Calculated properties

compound  space group  method  remark  result  measured
KNd(SO4)2·H2O  P21/c, monoclinic  r2SCAN  4f levels left out  energy above hull (E_hull) 2 meV atom⁻¹; mass density 3.37 g/cm³  -
BrInSb2Se4  C2/m, monoclinic  r²SCAN+rVV10  -  energy above hull (E_hull) 0.0 meV atom⁻¹; atomisation energy per atom 3.07 eV per atom; mass density 5.65 g/cm³; formation energy with SOC -0.500 eV per atom  -
hexagonal BaCl2  -  r²SCAN+rVV10  -  energy above hull (E_hull) 0.0 meV atom⁻¹; atomisation energy per atom 4.64 eV per atom; mass density 4.00 g/cm³  BaCl2 (Pnma): cohesive energy = 4.42 eV per atom (heats of formation); BaCl2 (α, monoclinic): density = 3.856 g/cm³ (297 K)
CsMo2O13P3  P21, monoclinic  r²SCAN+U  -  energy above hull (E_hull) 0.0 meV atom⁻¹; mass density 3.47 g/cm³  -
Cl2HgO2Pb2  C2/m, monoclinic  r²SCAN+rVV10  -  energy above hull (E_hull) 0.0 meV atom⁻¹; atomisation energy per atom 3.39 eV per atom; mass density 7.92 g/cm³; formation energy with SOC -1.125 eV per atom  -
SrZnOSe  Pnma  r2SCAN  -  energy above hull (E_hull) 21 meV atom⁻¹; atomisation energy per atom 4.14 eV per atom; mass density 4.90 g/cm³  -
Tl2MnTi2Se6  C2/m  r²SCAN+rVV10  -  energy above hull (E_hull) 22 meV atom⁻¹; atomisation energy per atom 4.10 eV per atom; mass density 6.22 g/cm³; formation energy with SOC -0.964 eV per atom  -
C4H8ClF2NO2  P21/c, monoclinic  r²SCAN+rVV10  -  energy above hull (E_hull) 147 meV atom⁻¹; atomisation energy per atom 4.28 eV per atom; mass density 1.81 g/cm³  -